First-principles data

crystal & theory & remark & W$_{sep}$ [J/m^2] \\
\hline
P63/mmc Mo2GaC(0001) on P-4m2 Ga2AsP(112) [zincblende (110)] & r2SCAN+rVV10 & this method failed a lab check: work of separation & 3.20 \\